compound & symmetry & functional & largest squared electromechanical coupling factor for thickness-shear vibration [%] & largest effective transverse piezoelectric coefficient of a clamped film [C/m²] & highest figure of merit for piezoelectric energy harvesting [GPa] \\
\hline
iron mononitride & F-43m, cubic & PBEsol+U & 1.7 & 0.54 & 1.5 \\